Simulation summary

We ran PBEsol on CrZrO₃ [Pnma] (remark: not the ground state) and found that its net moment per formula unit is 4.00 μB.

We ran r2SCAN on MgHg₂ [P6₂22] and found that its total magnetic moment is 0.00 μB per formula unit.

We ran r²SCAN+U on Ac₂FeAlO₆ [R3̄] and found that its total magnetic moment is 0.00 μB per formula unit.

We ran r²SCAN+rVV10 on Cs₃Al₄Rh₂F₂₁ [C222₁] and found that its magnetic moment per formula unit is 0.00 μB.

When ReB2-type manganese diboride is calculated with r2SCAN, the magnetic moment is 0.00 μB per formula unit.

We ran PBE on Ni₂GeAs [Pmmn] and found that its total spin moment is 0.00 μB/formula unit.

We ran PBEsol on Fe₅Pd₇ [C2/m] and found that its net magnetic moment is 16.84 μB/formula unit.

We ran r2SCAN on VPtB [Cmcm] and found that its total magnetic moment is 0.00 μB/formula unit.

When Mo₂Ta₂S₃Te₅ [P3m1] is calculated with r2SCAN (remark: another spin order may be lower), the total magnetic moment is 1.47 μB/formula unit.

When Na2Ba2Te2O9 [P63/mmc] is calculated with r2SCAN, the net magnetic moment is 0.00 μB/formula unit.

We ran r2SCAN on Cd₃BeCr₈S₁₆ [P6₃mc] and found that its total magnetic moment is 24.00 μB per formula unit.

We ran r²SCAN+rVV10 on CsLa₂PS₂ [P3̄m1] and found that its magnetic moment is 0.00 μB/formula unit.

We ran PBE+U on AgMnSi₂O₆ [C2/c] and found that its magnetic moment is 4.0 μB/formula unit.

When MnNBr [P6̄m2] is calculated with LDA (remark: not the ground state), the magnetic moment is 3.78 μB/formula unit.

We ran r²SCAN+rVV10 on PbSnF8 [P4/mmm] and found that its magnetic moment per formula unit is 0.00 μB.

We ran r²SCAN+rVV10 on Sr2NH [R-3m] and found that its total magnetic moment is 0.00 μB per formula unit.